First-principles data

| compound | symmetry | theory | remark | highest-frequency Γ mode without LO–TO splitting [cm⁻¹] |
|---|---|---|---|---|
| Ag4CdN2 | R-3m | PET-OMAD-S (machine-learned potential) | without LO-TO splitting | 484 |